{"compound": "CrIrSbO6", "space_group": "P42nm, No. 102", "method": "hybrid DFT (HSE06)", "computed electronic band gap [eV]": 1.55}
{"compound": "CdSiSb2", "space_group": "I-42d", "system": "Li on Cd's site", "method": "r2SCAN+rVV10 with HSE06 band edges", "(0/1-) charge transition level above the VBM [eV]": 0.01, "(0/1-) charge transition level below the CBM [eV]": 0.93}
{"compound": "AgScIr2O6", "space_group": "Cmmm, No. 65", "method": "DFT (r2SCAN)", "crystal density [g/cm^3]": 9.69, "energy above the lowest-energy combination of other phases [meV atom⁻¹]": 370, "cohesive energy (E_coh) [eV atom⁻¹]": 5.02, "density of states at the Fermi energy [per eV per atom]": 0.60}
{"compound": "HfSn2S2Te4", "space_group": "Cm", "method": "rev-vdW-DF2", "average distance from Te to its 3 nearest neighbors [Å]": 3.008}
{"compound": "ScAgZnGa", "space_group": "F-43m, No. 216", "method": "DFT (r2SCAN)", "Bader volume averaged over Sc sites [Å3]": 11.6, "Bader volume averaged over Ag sites [Å3]": 19.9, "Bader volume averaged over Zn sites [Å3]": 16.8, "Bader volume averaged over Ga sites [Å3]": 19.2}
{"compound": "Ca2IrAgC", "space_group": "P4/mmm", "method": "DFT (r2SCAN)", "R(450 nm) [%]": 40, "R(550 nm) [%]": 40, "R(633 nm) [%]": 42, "R(650 nm) [%]": 47}
{"compound": "Sc2AuZn", "space_group": "Fm-3m, No. 225", "method": "DFT (r2SCAN)", "ωp [eV]": 4.90, "root mean square (RMS) electron velocity on the Fermi surface [×10⁵ m/s]": 5.33, "figure of merit ρ0λ [×10⁻¹⁶ Ω m²]": 11.3}
{"compound": "Cr4SbSe8", "space_group": "R-3m, No. 166", "method": "DFT (r2SCAN)", "principal component of the electric field gradient at the antimony site [×10²¹ V/m²]": -6.65, "Sb quadrupolar asymmetry parameter ηQ": 0.00, "absolute value of the nuclear quadrupole coupling constant of antimony [MHz]": 87.3, "max. NQR freq. (Sb) [MHz]": 26.2}
{"compound": "Bi6NpO12", "space_group": "R-3, No. 148", "method": "DFT (r2SCAN)", "neptunium site moment [μB]": 1.03}
{"compound": "Ti3NbGa2", "space_group": "P-3m1", "method": "DFT (r2SCAN)", "principal component of the electric field gradient at the niobium site [×10²¹ V/m²]": 3.98, "Nb quadrupolar asymmetry parameter ηQ": 0.14, "absolute value of the nuclear quadrupole coupling constant of niobium [MHz]": 30.8, "max. NQR freq. (Nb) [MHz]": 5.13, "principal component of the electric field gradient at the gallium site [×10²¹ V/m²]": 2.05, "Ga quadrupolar asymmetry parameter ηQ": 0.02}
{"compound": "W", "space_group": "Im-3m", "system": "W migration by the interstitial mechanism, path: the easiest", "method": "r2SCAN on a learned potential's paths", "diffusion energy barrier [eV]": 0.15}
{"compound": "SrZnO2", "space_group": "Cmcm, No. 63", "method": "MACE-MPA-0 (machine-learned potential)", "enthalpy of formation [eV atom⁻¹]": -2.21}
{"compound": "Ag2CdGeTe3Se", "space_group": "Cm, No. 8", "system": "point defect Vac_Cd", "method": "r2SCAN+rVV10 with HSE06 band edges", "(0/1-) charge transition level above the VBM [eV]": 0.13, "(0/1-) charge transition level below the CBM [eV]": 0.51, "(1-/2-) charge transition level above the VBM [eV]": 0.17, "(1-/2-) charge transition level below the CBM [eV]": 0.47}
{"compound": "BaAuGe", "space_group": "P-6m2, No. 187", "method": "optB86b-vdW+U", "mean atomic volume [Å^3/atom]": 27.9}
{"compound": "Hg3ZnSe4", "space_group": "R3m", "method": "SG4", "lowest zone-center optical phonon frequency (negative if imaginary) [cm⁻¹]": 18.64}
{"compound": "Ag2SbAsTe4", "space_group": "P2/m, No. 10", "method": "r2SCAN+rVV10", "color coordinate L*": 90, "CIELAB red-green coordinate a*": -1, "CIELAB b*": -2, "chroma C*": 2}